Computed values

At the RPA, on RPBE's structures level, the (100) antiperovskite Ni3InN surface (sites: 1) shows a hydrogen adsorption energy in the random phase approximation of -0.06 eV.
According to RPA, on RPBE's structures, the (111) FeB surface [Cmcm] (sites: 1) has a hydrogen adsorption energy in the random phase approximation of -0.23 eV, a CO adsorption energy E_ads calculated within the random-phase approximation (RPA) of -0.87 eV and a ΔE_H* − ΔE_CO* at the RPA level of 0.65 eV.